{"compound": "BaGaOP", "space_group": "No. 156", "method": "r2SCAN shifted to the HSE06 gap", "zero-frequency electronic refractive index": 2.56, "optical dielectric constant": 6.53, "refractive index at 589 nm": 2.84, "birefringence in the long-wavelength limit": 0.495, "birefringence value (Δn) at λ = 589 nm": 0.757, "optical absorption edge at 1 μm⁻¹ (direct transitions only) [eV]": 2.46}
{"compound": "Li2CaAt4", "space_group": "C2/m", "method": "r2SCAN+rVV10 shifted to the HSE06 gap", "zero-frequency electronic refractive index": 2.13, "optical dielectric constant": 4.55, "refractive index at 589 nm": 2.23, "birefringence in the long-wavelength limit": 0.011, "birefringence value (Δn) at λ = 589 nm": 0.013, "Abbe number Vd": 16}